Computed values

Crystal & Space group & Functional & Interstitial electron count per f.u. \\
\hline
Be (beryllium) & P6$_{3}$/mmc & r²SCAN & 1.27 \\
Ba4AsS2 & Cmcm & r2SCAN+rVV10 & 0.16 \\